CdSiSb2 (space group I-42d), (116) surface by r2SCAN+rVV10 -> γ_surf 0.65 J/m²
Fdd2 Sr3P4(110)/Fm-3m MgS(100) interface by r2SCAN+rVV10 -> W_sep 0.45 J/m², minimum atom–atom distance between film and substrate 2.61 Å, interface dipole potential -0.08 eV
I41/amd Mo2N(101) on P63/mmc BN(0001), fit 2 by r2SCAN+rVV10 (remark: this method failed a lab check: work of separation) -> W_sep 0.764 J/m²
LaMoN3 (space group C2/c) by r²SCAN -> magnetic moment 0.00 μB per atom
Zr2ON2 (space group P1) by r²SCAN -> shortest Zr–N bond length 2.07 Å, shortest Zr–O bond length 2.12 Å
Y3CuGe3 (space group C2/m) by r²SCAN -> intraband plasma frequency 1.90 eV, RMS Fermi velocity 3.07 ×10⁵ m/s, ρ0λ product 46.2 ×10⁻¹⁶ Ω m², smallest principal plasma frequency 1.61 eV, max. plasma freq. 2.33 eV, resistivity scaling figure of merit ρλ for the best axis 31.0 ×10⁻¹⁶ Ω m²
cubic yttrium(III) oxide, Ca incorporated on the Y sublattice complexed with Zr incorporated on the Y sublattice by r²SCAN -> (+1/0) defect level above the top of the valence band -0.16 eV, (0/-1) defect level above the top of the valence band 4.63 eV, (-1/-2) defect level above the top of the valence band 4.83 eV
Nb3Al2C (space group P4132) by r²SCAN (remark: without LO-TO splitting) -> highest phonon wavenumber at q = 0 (without LO–TO splitting) 665 cm-1
C12H10CdCl2N6S2 (space group P2/c) by r2SCAN+rVV10 -> average Bader charge of Cd 1.31 e, average Bader charge of C 0.31 e, average Bader charge of N -1.08 e, average Bader charge of H 0.24 e, average Bader charge of S 0.23 e, average Bader charge of Cl -0.71 e
As-doped PtSi(110)/Si(111) interface (As on Si site), sheet concentration of 1.3×10¹⁴ atoms/cm² by r²SCAN (remark: a nearly equal site gives another shift; the Fermi level reaches a band edge; an idealized interface; this method failed its lab check) -> n-type SBH 0.03 eV, p-type Schottky barrier height 0.74 eV
Ba2Pt8Ge (space group Amm2) by r²SCAN -> intraband plasma frequency 2.99 eV, RMS Fermi velocity 3.78 ×10⁵ m/s, ρ0λ product 22.7 ×10⁻¹⁶ Ω m², smallest principal plasma frequency 2.67 eV, max. plasma freq. 3.47 eV, resistivity scaling figure of merit ρλ for the best axis 18.3 ×10⁻¹⁶ Ω m²
GaGeV8S16 (space group P-4m2) by r2SCAN shifted to the HSE06 gap -> calculated energy difference ΔE (absorption onset minus band gap) 0.35 eV, threshold energy for direct absorption of 10 per micrometer 1.49 eV, absorption coefficient at 589 nm from direct transitions 22 per μm, limiting efficiency of a 0.5-micrometre-thick solar cell based on the direct absorption spectrum 20.7 %